Calculated properties

Sc4MgAgGa2 [R-3m, no. 166]
functional: r2SCAN meta-GGA
ρλ figure of merit along the worst transport axis: 21.2 ×10⁻¹⁶ Ω m²

NiMn2N2 [C2/m]
functional: r2SCAN meta-GGA
ρλ figure of merit along the worst transport axis: 42.0 ×10⁻¹⁶ Ω m²

MnFe6P4 [P-6m2, no. 187]
functional: r2SCAN meta-GGA
ρλ figure of merit along the worst transport axis: 24.9 ×10⁻¹⁶ Ω m²
spin polarisation of the current: 51 %

Ir3Te4Se2 [C2/m, no. 12]
functional: r2SCAN meta-GGA
ρλ figure of merit along the worst transport axis: 94.0 ×10⁻¹⁶ Ω m²

LaCuGe [P63/mmc, no. 194]
functional: r2SCAN meta-GGA
ρλ figure of merit along the worst transport axis: 152 ×10⁻¹⁶ Ω m²

ScHf2Co2 [P4/mbm, no. 127]
functional: r2SCAN meta-GGA
ρλ figure of merit along the worst transport axis: 23.7 ×10⁻¹⁶ Ω m²

Sc4PtZnGa2 [R-3m, no. 166]
functional: r2SCAN meta-GGA
ρλ figure of merit along the worst transport axis: 18.9 ×10⁻¹⁶ Ω m²

La4IrPtAu2 [P2/m, no. 10]
functional: r2SCAN meta-GGA
ρλ figure of merit along the worst transport axis: 22.4 ×10⁻¹⁶ Ω m²

YSc4Rh5 [P4/mmm, no. 123]
functional: r2SCAN meta-GGA
ρλ figure of merit along the worst transport axis: 19.0 ×10⁻¹⁶ Ω m²

Ba4Sb2F [I4/mmm, no. 139]
functional: r2SCAN+rVV10
ρλ figure of merit along the worst transport axis: 53.7 ×10⁻¹⁶ Ω m²

PtCu8Au2 [Immm]
functional: r2SCAN meta-GGA
ρλ figure of merit along the worst transport axis: 12.3 ×10⁻¹⁶ Ω m²

Sc4GaSnN2 [P-6m2, no. 187]
functional: r2SCAN meta-GGA
ρλ figure of merit along the worst transport axis: 63.4 ×10⁻¹⁶ Ω m²